DFT results

compound, space group, system, expt., theory, remark, result
tetragonal Ag2MgSnS4, P-42m, electrons as charge carriers, -, r2SCAN with spin–orbit coupling, "The undoped crystal's own electrons and holes change the coefficient by 10 μV/K or more up to 10¹⁸ per cm³ at 900 K, and the second set's often at heavier doping and lower temperature too. Those values hang on the gap, and on giving electrons and holes the same relaxation time. r2SCAN usually makes a gap too narrow. HSE06 gives these bands a gap of 1.58 eV", highest power factor over relaxation time (300 K) 3.2 ×10¹⁰ W/(m K² s); highest power factor over relaxation time (600 K) 10 ×10¹⁰ W/(m K² s); highest power factor over relaxation time (900 K) 19 ×10¹⁰ W/(m K² s)
orthorhombic Sc3Ge2S, Immm, -, -, r2SCAN, -, permittivity at 633 nm (ε1) 3.2; permittivity at 633 nm (ε2) 11
A15 V3Ga, Pm-3n, -, "Debye temperature = 310 K (0 K, calorimetric, argon-quenched from 1250 °C)", r2SCAN, "metallic, and in good metals electrons carry most of the heat", bulk over shear modulus 2.02; longitudinal sound speed 5.84 km/s; transverse sound speed 3.19 km/s; mean sound speed 3.55 km/s; Debye temperature 440 K; minimum lattice thermal conductivity 1.2 W/(m K)
hexagonal Dy6CoTe2, P-62m, -, -, r2SCAN+rVV10, -, field gradient Vzz (Co) 6.34 ×10²¹ V/m²; field gradient's asymmetry (Co) 0.00; quadrupole coupling size (Co) 64.4 MHz; highest NQR line (Co) 13.8 MHz; field gradient Vzz (Te) -9.12 ×10²¹ V/m²; field gradient's asymmetry (Te) 0.00
rhombohedral SnB2TiO6, R-3, -, -, MACE-MPA-0 (machine-learned potential), -, volume 11.4 Å³ per atom
cubic SrSn3Cl8, Pm-3m, -, -, r2SCAN+rVV10, -, field gradient Vzz (Sr) 0.00 ×10²¹ V/m²; field gradient Vzz (Sn) -0.173 ×10²¹ V/m²; field gradient's asymmetry (Sn) 0.00; field gradient Vzz (Cl) -2.64 ×10²¹ V/m²; field gradient's asymmetry (Cl) 0.00; quadrupole coupling size (Cl) 5.22 MHz
triclinic YPSe2S2, P-1, evaluated at temperature T = 300 K, -, r2SCAN+rVV10, -, frequency below which heat is carried (50%) 31 cm-1; frequency below which heat is carried (90%) 88 cm-1
Y6Fe3Ni, P-6m2, -, -, r2SCAN, -, volume 25.5 Å³ per atom
triclinic C10H24ClGaN2O2, P-1, -, -, r2SCAN+rVV10, -, hole mass (along c) 2.2 m_e
rhombohedral Ti6ZrMoC4, R3m, -, -, PBEsol, -, lowest optical phonon at the zone centre (negative if imaginary) 185.2 cm⁻¹; resistivity from phonons at 300 K (in the basal plane) 93.28 μΩ cm; resistivity from phonons at 300 K (along c) 94.27 μΩ cm; electron-phonon coupling constant λ 0.491; electrons' mean free path at 300 K 2.410 nm
triclinic C10H6Cl2N2O4, P-1, -, -, r2SCAN+D4, -, energy of formation -0.32 eV per atom
monoclinic K2MgGeSeS3, Cm, -, -, MS-B86bl, -, volume 26.6 Å³ per atom